Computed values

r²SCAN gives orthorhombic BaMgAuAl2 intermetallic [Imm2] a L* of 82, a CIELAB a* of -2, a b* of 3 and a C* of 4.
r2SCAN with HSE06 band edges gives the point defect N_{i} in monoclinic Al7BN8 [Cm] (at the allowed chemical potentials that minimize its formation energy) (remark: further charges may be stable) a defect formation energy of the +1 charge state for E_F at the valence band edge of 2.31 eV, a defect formation energy of the 0 charge state for E_F at the valence band edge of 3.75 eV, a defect formation energy of the -1 charge state for E_F at the valence band edge of 6.41 eV and a defect formation energy of the -2 charge state for E_F at the valence band edge of 10.80 eV.